Calculated properties

r2SCAN predicts that monoclinic intermetallic Mg4Ag2Au3 [C2/m] has a mean Bader effective charge Q_B of Mg of 1.59 e, a mean Bader effective charge Q_B of Ag of -0.80 e and a mean Bader effective charge Q_B of Au of -1.59 e.
r2SCAN+rVV10 gives the neutral point defect V_{Sb} in monoclinic ScSb3S6 [P2_1/m] (2e site (0.57, 0.25, 0.16), under Sb-rich conditions) an unrelaxed defect formation energy of 3.40 eV.
r2SCAN gives Sc3S4 [Cmmm] an elastic stiffness C11 of 128 GPa, an elastic stiffness C12 of 30.3 GPa, an elastic stiffness C13 of 53.8 GPa, an elastic stiffness C22 of 192 GPa, an elastic stiffness C23 of 27.3 GPa and an elastic stiffness C33 of 161 GPa.
r2SCAN with HSE06 band edges predicts that interstitial H in BiRhSe [P213] (in the growth that favours it most) has a defect formation energy ΔH_D,q (q = +1, E_F = E_V) of 0.77 eV and a defect formation energy ΔH_D,q (q = 0, E_F = E_V) of 1.45 eV.
r2SCAN predicts that triclinic Sr2Pt7O18 (strontium platinum oxide) [P-1] has a density of states at the Fermi energy including spin-orbit interaction of 0.26 per eV per atom.
r2SCAN predicts that trigonal Al2Rb2As2O7 [P-3m1] has a hole effective mass m_h* in the (001) plane of 7.2 m_0 and a c-axis hole mass m_h,c of 11 m_0.
PBEsol predicts that orthorhombic intermetallic Nb2Rh3 [Immm] has a mean atomic volume of 15.0 Å³/atom.
r2SCAN predicts that tetragonal La2Co3RuSi4 (lanthanum cobalt ruthenium silicide) [P-4m2] has a PDOS(E_F) of lanthanum 5d orbitals per eV per atom of La of 0.76, a PDOS(E_F) of lanthanum 4f orbitals per eV per atom of La of 0.075, a PDOS(E_F) of cobalt 3d orbitals per eV per atom of Co of 0.64, a PDOS(E_F) of ruthenium 4d orbitals per eV per atom of Ru of 0.44 and a PDOS(E_F) of silicon 3p orbitals per eV per atom of Si of 0.30.
PBEsol gives cubic Ga4SbP3 [P-43m] an enthalpy of formation of -0.27 eV/atom.
r2SCAN with HSE06's shift predicts that Ge13S64Se23 glass (remark: a learned potential made the glass) has a n(1550 nm) of 2.182.
r2SCAN gives cubic intermetallic LaCuAuIn [F-43m] a CIELAB lightness L* of 83, a CIELAB a* (+ red, − green) of -3, a b* (CIELAB color) of 25 and a CIELAB chroma C* of 25.
HSE06 predicts that the point defect Cl_{O} in monoclinic TiGeO4 [P2_1/c] (4e site (0.35, 0.7, 0.66)) (remark: further charges may be stable) has a donor level (1+/0) above E_v of 3.06 eV and a donor level (1+/0) below E_c of 0.16 eV.